HfLa₂SrO₆ (#148) / LAK / cell volume V (hexagonal axes) 484.4 Å³ / number of atoms in the cell 30
Mn₃MgSc₂P₃ (#38) / r²SCAN / cell volume 277.6 Å³ / number of formula units Z 2
SrEu(SO3)2 (Pm) / r²SCAN / volume of the unit cell (10 atoms) 140.4 Å³
VTiSi (F-43m) / MACE-MPA-0 (machine-learned potential) / unit cell volume 209.4 Å³ / number of formula units Z 4
NbZrW2C4 (P2/m) / r2SCAN+SOC / cell volume 88.96 Å³ / number of formula units Z 1 / volume per atom 11.12 Å³
Br (I4/m) / HSE06+D3 / unit cell volume (16 atoms) 651.6 Å³ / volume per atom 40.73 Å³
W5Ge3 (I4/mcm) / r²SCAN / volume of the conventional unit cell (32 atoms) 483.5 Å³ / volume per atom 15.11 Å³
VNO₂F₆ (#65) / r2SCAN+D3(BJ) / volume of the unit cell (20 atoms) 239.6 Å³
diamond cubic Si (Fd-3m) / r²SCAN / unit cell volume 161.8 Å³ / number of atoms in the cell 8
A-type La₂O₃ / PBE / unit cell volume 84.24 Å³ / number of formula units Z 1
defect chalcopyrite Ga₂HgTe₄ / r2SCAN+rVV10 / volume of the unit cell 445.5 Å³ / number of formula units Z 2
Si5C3 (Cm) / non-SCC DFTB (tight binding) / unit cell volume 233.8 Å³ / number of formula units Z 2 / volume per atom 14.61 Å³
beta-AgI / CHGNet 0.3.0 (machine-learned potential) / unit cell volume 146.1 Å³ / number of atoms in the cell 4
Zr2Rh (I4/mmm) / PBEsol / unit cell volume 112.2 Å³ / number of formula units Z 2
InCu₆Pt (#187) / r²SCAN / conventional cell volume (Z = 1) 105.0 Å³ / volume per atom 13.12 Å³
orthorhombic ZnSiN₂ / MS2 / cell volume V (Z = 4) 163.7 Å³
B3As3N8 (Pm) / PET-OMat-S+D3(BJ) (machine-learned potential) / unit cell volume 137.3 Å³ / number of formula units Z 1 / volume per atom 9.804 Å³
Al₃Ni₅ (#229) / r2SCAN+rVV10 / volume of the conventional unit cell 180.2 Å³ / number of formula units Z 2 / volume per atom 11.26 Å³
Mn₃Cd₃S₂Se₄ (#164) / HSE06 (remark: not the ground state) / unit cell volume 250.6 Å³ / number of formula units Z 1
wurtzite InP / PBEsol / cell volume 101.5 Å³ / number of atoms in the cell 4
Zr₂HfN₃ (#164) / r²SCAN / unit-cell volume 71.46 Å³ / number of formula units Z 1
AlGa₄P₅ (#160) / PBEsol / conventional cell volume (hexagonal axes) 605.5 Å³ / number of atoms in the cell 30 / volume per atom 20.18 Å³
Be₃Te₈SeO₁₆F₁₂ (#6) / vdW-DF-cx / cell volume (40 atoms) 574.4 Å³
MoCs₂O₂S₂ (#15) / r2SCAN+rVV10 / cell volume V (28 atoms) 770.6 Å³ / volume per atom 27.52 Å³